DFT results

La3RuPb [Pm-3m] was studied in PBEsol, where its conventional cell volume (5 atoms) equals 156.3 Å³.

Within r2SCAN+rVV10, Rb2SbBr6 [Fm-3m] is found to have a unit cell volume of 1194 Å³, a number of atoms in the cell of 36 and a volume per atom of 33.16 Å³.

PtCuAl4 [R-3m] was studied in MACE-MPA-0 (machine-learned potential), where its conventional cell volume (hexagonal axes) equals 302.4 Å³ and its number of atoms in the cell equals 18.

Within r2SCAN, CaAg2As2 [P-3m1] is found to have a cell volume V of 110.8 Å³, a number of atoms in the cell of 5 and a volume per atom of 22.17 Å³.

Within r2SCAN, NdY2O4Cl [P4/mmm] (remark: doubtful: the cell isn't fully relaxed) is found to have a conventional cell volume (Z = 1) of 139.5 Å³ and a volume per atom of 17.44 Å³.

Within r2SCAN0, wurtzite BP [P63mc] is found to have a volume of the conventional unit cell (4 atoms) of 45.94 Å³.

Within PET-MAD-S 1.6 (machine-learned potential), Hf4CN3 [Cmmm] is found to have a cell volume of 189.9 Å³, a number of atoms in the cell of 16 and a volume per atom of 11.87 Å³.

Within r2SCAN, hexagonal close-packed Ba is found to have a unit cell volume (2 atoms) of 132.7 Å³.

Cs3Mg2PuBr9 [P-3m1] was studied in r2SCAN+rVV10, where its cell volume (Z = 1) equals 502.4 Å³ and its volume per atom equals 33.49 Å³.

4H-SiC was studied in PBEsol, where its unit cell volume (8 atoms) equals 82.67 Å³.

Within r2SCAN, NaLi2In6 [Immm] is found to have a cell volume (Z = 2) of 432.2 Å³.

Al8P7As [F-43m] was studied in PET-MAD-S 1.6+D3(BJ) (machine-learned potential), where its cell volume (64 atoms) equals 1313 Å³.

Within PBEsol, ScInN2 [R-3m] is found to have a volume of the conventional unit cell (hexagonal axes) of 283.5 Å³, a number of formula units Z of 6 and a volume per atom of 11.81 Å³.

VNiP [Pnma] was studied in r2SCAN, where its conventional cell volume equals 137.5 Å³ and its number of formula units Z equals 4.

LiRhS2 [P-3m1] was studied in r2SCAN, where its unit-cell volume equals 62.84 Å³ and its number of atoms in the cell equals 4.

ZnBeF4 [I41/a] was studied in r2SCAN+rVV10, where its unit cell volume equals 221.8 Å³, its number of formula units Z equals 4 and its volume per atom equals 9.240 Å³.

MoSSe [P-3m1] was studied in PBE+D3(BJ), where its conventional cell volume equals 110.9 Å³ and its number of atoms in the cell equals 6.

Within PBEsol, GeSi5 [Imm2] is found to have a volume of the unit cell (Z = 2) of 245.4 Å³.

Within EAM (force field), CoAgCu [P3m1] is found to have a unit-cell volume of 41.08 Å³ and a number of atoms in the cell of 3.

SrAg4Zn [P-6m2] was studied in optPBE-vdW, where its cell volume V equals 131.9 Å³, its number of formula units Z equals 1 and its volume per atom equals 21.99 Å³.

Within r2SCANh, NiGa15AlSn7O40 [P1] is found to have a volume of the unit cell (Z = 1) of 745.6 Å³.

Within r2SCAN, TaCoGa [P-6m2] is found to have a cell volume V of 42.06 Å³ and a number of atoms in the cell of 3.

PbSnAs2 [R3m] was studied in optB86b-vdW, where its unit cell volume (hexagonal axes, Z = 3) equals 406.9 Å³.

Within r2SCAN, IrTa2Ge2 [C2/m] is found to have a cell volume of 326.1 Å³ and a number of formula units Z of 4.